{"compound": "MnPt3", "space_group": "P6_3/mmc", "method": "DFT (r2SCAN)", "cell volume (Z = 4) [Å³]": 239.9, "volume per atom [Å³]": 15.00}
{"compound": "C2H10Cl2N2O", "space_group": "P2_1/c", "method": "r2SCAN+rVV10", "cell volume [Å³]": 620.2, "number of formula units Z": 4, "volume per atom [Å³]": 9.120}
{"compound": "Ge2Hg5Se8", "space_group": "P-4", "method": "DFT (r2SCAN)", "cell volume (15 atoms) [Å³]": 483.3, "volume per atom [Å³]": 32.22}
{"compound": "Al6Ga2Mn", "space_group": "P-62c", "method": "PET-OMat-S (machine-learned potential)", "remark": "doubtful: it relaxed to a cell whose proportions differ from the given one's by over 8%", "cell volume [Å³]": 283.1, "number of formula units Z": 2, "volume per atom [Å³]": 15.73}
{"compound": "AgInS2", "space_group": "Amm2", "method": "PET-OMAD-S (machine-learned potential)", "cell volume (32 atoms) [Å³]": 771.6}
{"compound": "Cs2Ge3Se8Zn", "space_group": "P2_12_12_1", "method": "DFT (PBE)", "cell volume (Z = 4) [Å³]": 1916}
{"compound": "In2Al3As2P3", "space_group": "Cm", "method": "DFT (PBEsol)", "cell volume [Å³]": 464.4, "number of formula units Z": 2}
{"compound": "MoO6Zr2", "space_group": "P-1", "method": "r2SCAN+U", "cell volume [Å³]": 102.2, "number of atoms in the cell": 9}
{"compound": "AlMn6Si", "space_group": "P4/mmm", "method": "DFT (r2SCAN)", "cell volume [Å³]": 101.4, "number of formula units Z": 1}
{"compound": "GaIn3S2Se2", "space_group": "P3m1", "method": "MACE-MPA-0+D3(BJ) (machine-learned potential)", "cell volume [Å³]": 217.6, "number of formula units Z": 1}
{"compound": "FeMn3SbSn", "space_group": "Pmm2", "method": "DFT (r2SCAN)", "cell volume (Z = 1) [Å³]": 107.0}
{"compound": "LiRuO3", "space_group": "R3c", "method": "DFT (r2SCAN)", "cell volume (hexagonal axes) [Å³]": 288.3, "number of formula units Z": 6}
{"compound": "GeSb2SeTe3", "space_group": "R3m", "method": "vdW-DF2", "cell volume (hexagonal axes, Z = 3) [Å³]": 734.3}
{"compound": "TiW", "space_group": "Cmme", "method": "DFT (PBE)", "cell volume (8 atoms) [Å³]": 132.3, "volume per atom [Å³]": 16.54}
{"compound": "Hf4N6Y", "space_group": "Cmcm", "method": "DFT (r2SCAN)", "cell volume [Å³]": 545.6, "number of formula units Z": 4}
{"compound": "Co2Ir3Pt5Si5", "space_group": "R3m", "method": "PET-OMat-S (machine-learned potential)", "cell volume (hexagonal axes) [Å³]": 714.8, "number of atoms in the cell": 45, "volume per atom [Å³]": 15.88}
{"compound": "Na2BaW2O8", "space_group": "P-3", "method": "DFT (r2SCAN)", "cell volume (13 atoms) [Å³]": 266.1}
{"compound": "HfO9Pb3Ti2", "space_group": "Cmmm", "method": "DFT (PBEsol)", "cell volume [Å³]": 381.0, "number of formula units Z": 2}
{"compound": "cristobalite-type AlO4P", "space_group": "I-4", "method": "B1WC", "cell volume (12 atoms) [Å³]": 191.2}
{"compound": "GeSi2C2Sn", "space_group": "Imm2", "method": "DFT (r2SCAN)", "cell volume (12 atoms) [Å³]": 180.8, "volume per atom [Å³]": 15.07}
{"compound": "simple cubic Ge", "method": "DFT (PBE)", "cell volume [Å³]": 19.92, "number of atoms in the cell": 1}
{"compound": "Cr2GeMo", "space_group": "Ama2", "method": "DFT (PBEsol)", "cell volume [Å³]": 204.5, "number of formula units Z": 4}
{"compound": "ordered Mo0.75W0.25Se2", "space_group": "Imm2", "method": "PET-OMat-S+D3(BJ) (machine-learned potential)", "cell volume [Å³]": 475.9, "number of atoms in the cell": 24}
{"compound": "NiAs-type SeTi", "space_group": "P6_3/mmc", "method": "hybrid DFT (HSE06)", "cell volume (Z = 2) [Å³]": 66.58}
{"compound": "Hf4S5Te3", "space_group": "Pm", "method": "rVV10", "cell volume [Å³]": 316.3, "number of formula units Z": 1, "volume per atom [Å³]": 26.36}
{"compound": "ordered Sn0.75Ge0.25Se", "space_group": "Pmc2_1", "method": "r2SCAN+rVV10", "cell volume [Å³]": 422.6, "number of atoms in the cell": 16}
{"compound": "Al5GaSn", "space_group": "P4/mmm", "method": "OFR2", "cell volume [Å³]": 131.3, "number of atoms in the cell": 7}
{"compound": "Y2Au", "space_group": "Pnma", "method": "DFT (r2SCAN)", "cell volume [Å³]": 317.2, "number of formula units Z": 4}
{"compound": "Al4AsGaP4", "space_group": "R3m", "method": "SevenNet-0 (machine-learned potential)", "cell volume (hexagonal axes) [Å³]": 640.1, "number of formula units Z": 3, "volume per atom [Å³]": 21.34}
{"compound": "As3Ga2In2Sb", "space_group": "Pmm2", "method": "DFT (PBEsol)", "cell volume [Å³]": 214.7, "number of formula units Z": 1, "volume per atom [Å³]": 26.83}
{"compound": "RuIrO5", "space_group": "Pmn21", "method": "r2SCAN+rVV10", "cell volume (Z = 10) [Å³]": 791.0}
{"compound": "Al2Mo", "space_group": "I4/mmm", "method": "PET-OMat-S (machine-learned potential)", "cell volume [Å³]": 92.46, "number of formula units Z": 2, "volume per atom [Å³]": 15.41}